DFT results

compound & space group & method & result \\
\hline
Co$_{2}$YTlO$_{6}$ & P2$_{1}$/m, monoclinic & r2SCAN+U & unit cell volume (20 atoms) 206.0 Å³; volume per atom 10.30 Å³ \\
ZrNiP2 & P4/nmm & r²SCAN & unit cell volume (8 atoms) 115.8 Å³ \\
AgNO3 & R-3c & GGA-PBE & unit cell volume (hexagonal axes) 416.8 Å³; number of atoms in the cell 30; volume per atom 13.89 Å³ \\
rock salt cadmium selenide & - & MS2 & unit cell volume 181.9 Å³; number of atoms in the cell 8; volume per atom 22.73 Å³ \\
Sn$_{2}$NiBa & Cmcm, orthorhombic & LDA & cell volume V 394.0 Å³; number of formula units Z 4 \\
ScYSb$_{2}$ & R-3m, rhombohedral & SCAN+rVV10 & unit cell volume (hexagonal axes, 12 atoms) 326.0 Å³ \\
La3MgN & P4/mmm & GGA-PBEsol & volume of the conventional unit cell 129.5 Å³; number of atoms in the cell 5 \\
Ru$_{4}$VGe$_{3}$ & I4/mmm, tetragonal & r²SCAN & conventional cell volume 217.0 Å³; number of formula units Z 2 \\
AuRhNb$_{6}$ & Pm-3, cubic & r²SCAN & volume of the unit cell 139.1 Å³; number of atoms in the cell 8 \\
Zr5SnSi2 & I4/mcm & r²SCAN & unit-cell volume 651.3 Å³; number of formula units Z 4 \\
Pt$_{3}$Hf$_{3}$Sb$_{4}$ & I-43d, cubic & r²SCAN & volume of the conventional unit cell 831.2 Å³; number of formula units Z 4 \\
Ti2BO4 & Fd-3m & GGA-PBE & conventional cell volume (Z = 8) 490.0 Å³; volume per atom 8.750 Å³ \\